Computed values

crystal  space group  system  theory  adsorption energy of O by a learned potential, on a structure that it relaxed and DFT didn't [eV]
Sc2AsS  R-3m  (10-14)-oriented surface, slab: large  learned potential, on a structure that it relaxed and DFT didn't  -0.65